First-principles data

compound  space group  system  theory  remark  result
Ni4Sn2Sr  I4/mcm, tetragonal  -  DFT (r2SCAN)  -  calculated band gap 0.00 eV
AgO11P3V2  C2/c, monoclinic  -  r2SCAN+U  -  bulk modulus K 107 GPa
BiSe2  C2/m  -1.2% uniaxial strain along [010]  HSE06+D3  -  lattice parameter along the a axis 16.73 Å; b lattice parameter 4.108 Å; lattice parameter c 12.19 Å; calculated density 7.344 g/cm^3; avg. NN distance r_NN 2.588 Å; smallest first-neighbour distance of bismuth 2.706 Å
MnNiPdSe6  P312, trigonal  -  PBEsol+DMFT  not the ground state  largest long-lived d-shell local moment in the paramagnetic state 3.124 μ_B; highest instantaneous on-site magnetic moment of the d electrons 3.371 μ_B
CaLaPt  Cmcm  -  hybrid DFT (HSE06)  -  lowest q = 0 optical phonon frequency ν_opt (minus sign if imaginary) 39.78 cm^-1
F4NaTi  Pbcn, orthorhombic  -  r2SCAN+U  -  E_form -3.50 eV/atom
AgGeY  F-43m, cubic  T/K = 600  DFT (r2SCAN)  metallic, and in good metals electrons carry most of the heat; the lattice part leaves out scattering by electrons, so may be too high  lattice thermal conductivity (k_L) 1.9 W/m·K; isotopically pure lattice thermal conductivity 1.9 W/m·K; lattice thermal conductivity including grain-boundary scattering (100 nm grains) 1.2 W/m·K; lattice thermal diffusivity 1.1 mm²/s; constant-volume heat capacity 1.81 MJ/(m³ K); heat-capacity-weighted anharmonic phonon linewidth as a percentage of frequency 3.4
Fe4TiW  F-43m, cubic  -  DFT (r2SCAN)  -  Bader partial charge averaged over Ti sites 1.42 e; Bader partial charge averaged over W sites -0.15 e; Bader partial charge averaged over Fe sites -0.32 e